formula, symmetry, system, theory, result
MnThBr6, P-31m, -, r2SCAN+U+rVV10, largest local spin moment inside an integration sphere 4.56 μ_B
gamma-Y2Si2O7, -, conduction electrons, HSE06 + spin-orbit coupling, (PF/τ)_max (300 K) 2.9 ×10¹⁰ W/(m K² s); (PF/τ)_max (600 K) 8.0 ×10¹⁰ W/(m K² s); (PF/τ)_max (900 K) 14 ×10¹⁰ W/(m K² s)
Zr2V3Mo, R-3m, -, r2SCAN, shear modulus of elasticity 35.1 GPa; Young's modulus E 97.2 GPa; Poisson's ratio 0.38; mass density 7.02 g/cm3; bulk modulus (K) 140 GPa; universal elastic anisotropy index 0.22
Ag2CuAl2, R3m, "neutral Ag-on-Cu antisite defect, 35-atom supercell", r2SCAN, mean outward relaxation of the nearest neighbours around the defect 0.061 angstrom; maximum host-atom displacement 0.075 angstrom
Ag2BeSnSe4, I-42m, -, r2SCAN+rVV10, elastic constant C11 69.4 GPa; elastic constant C12 53.4 GPa; elastic constant C13 50.6 GPa; elastic constant C33 89.2 GPa; elastic constant C44 19.2 GPa; elastic constant C66 31.8 GPa
P63/mmc Ti3Al(20-21) on P-4m2 Si3Ge(110) [diamond structure (100)], -, -, r2SCAN+rVV10, shortest nearest-neighbor distance across the interface 2.45 angstrom; interfacial dipole -0.20 eV
tetragonal Bi4Ti3O12, -, p-type conduction, r2SCAN + spin-orbit coupling, "Seebeck coefficient (1e+18 cm⁻³ doping, 600 K) 594 μV/K; Seebeck coefficient (1e+19 cm⁻³ doping, 600 K) 395 μV/K; Seebeck coefficient (1e+20 cm⁻³ doping, 600 K) 198 μV/K; Seebeck coefficient (1e+21 cm⁻³ doping, 600 K) 42 μV/K"
MgGeAs2, Pna21, -, r2SCAN-L, ΔHf -0.33 eV atom⁻¹
Y2BiSe, Fd-3m, using the Y2BiTe cell parameters, r2SCAN, mean NN distance 3.086 angstrom; average distance from the Se site to its 6 nearest neighbors 3.047 angstrom
LaMg10Ag2, Fmmm, -, r2SCAN, DOS at the Fermi level 0.49 per eV per atom
ScTi5Co6, Immm, -, r2SCAN + spin-orbit coupling, magnetic polarization J (spin only) 0.33 T
Y3NiSn7, Amm2, -, r2SCAN, Drude plasma energy ħΩ_p 3.39 eV; root-mean-square Fermi velocity 5.46 ×10⁵ m/s; resistivity–mean free path product (ρλ) 26.0 ×10⁻¹⁶ Ω m²; minimum plasma energy ħω_p 2.65 eV; maximum plasma energy ħω_p 3.89 eV; product of bulk resistivity and mean free path (ρ0λ) along the optimal axis 20.0 ×10⁻¹⁶ Ω m²